Calculated properties

Formula, Space group, Theory, Remark, Result
Mg2LaSi2, #123, HSE06 hybrid DFT, -, unit cell volume (Z = 1) 107.7 Å³
BaAl2Si2, Pnma, GGA-PBE, -, unit cell volume 472.6 Å³; number of atoms in the cell 20
RbCuZrSe3, #63, LAK, -, unit cell volume 631.0 Å³; number of formula units Z 4
Y2Pt6Si, #166, r2SCAN meta-GGA, -, "unit cell volume (hexagonal axes, 27 atoms) 475.8 Å³; volume per atom 17.62 Å³"
Sc2ZrN2Se, P-3m1, r2SCAN meta-GGA, -, unit cell volume (6 atoms) 84.90 Å³
tetragonal PbTiO3, P4mm, GGA-PBE, -, unit cell volume 70.27 Å³; number of atoms in the cell 5
BaMg2N2, #164, r2SCAN meta-GGA, -, unit cell volume (5 atoms) 78.29 Å³
HfZr4In, #123, rMS-RPBEl, -, unit cell volume 136.6 Å³; number of formula units Z 1
foordite tin niobate, -, mBEEF, -, unit cell volume 474.6 Å³; number of atoms in the cell 36
PdMoO4, P42/m, HSE06 hybrid DFT, -, unit cell volume (12 atoms) 299.2 Å³; volume per atom 24.93 Å³
In2Al5As6Sb, #160, DFT-LDA, -, "unit cell volume (hexagonal axes, Z = 3) 1031 Å³"
Ge2CSe6, #21, GGA-PBE, -, unit cell volume (18 atoms) 558.3 Å³; volume per atom 31.02 Å³
CrB-type LaGa, #63, HISS, -, unit cell volume 227.7 Å³; number of formula units Z 4
Ba4As2S, Fd-3m, r2SCAN-L, -, unit cell volume (56 atoms) 2448 Å³
Fe4Co3Pd, #141, EAM (force field), -, unit cell volume (32 atoms) 377.0 Å³
K2CuAsS4, #82, HSE06 hybrid DFT, -, unit cell volume (Z = 2) 402.2 Å³
Nb5Mo4Ru, #123, SevenNet-l3i5 (machine-learned potential), -, unit cell volume 168.7 Å³; number of atoms in the cell 10; volume per atom 16.87 Å³
Zn5S3Te2, #119, r2SCAN meta-GGA, -, unit cell volume 458.1 Å³; number of formula units Z 2; volume per atom 22.91 Å³
Mn5Ga2Si, #139, GGA-PBEsol, "doubtful: the cells may be in different spin or electronic states, so their differences needn't come from the stated change", unit cell volume (16 atoms) 191.3 Å³
YAg2P2, #139, GGA-PBE, -, unit cell volume 187.5 Å³; number of formula units Z 2
RbLi4Pb2Cl13, P1, r2SCAN+rVV10, -, unit cell volume 483.8 Å³; number of atoms in the cell 20; volume per atom 24.19 Å³
C2H5N7O4, #14, r2SCAN+D3(BJ), -, unit cell volume (Z = 4) 659.9 Å³
PdTiF6, R-3, r2SCAN meta-GGA, -, unit cell volume (hexagonal axes) 324.5 Å³; number of atoms in the cell 24
NaSc5Ni4Bi4Te2, P3m1, r2SCAN meta-GGA, -, unit cell volume 357.4 Å³; number of formula units Z 1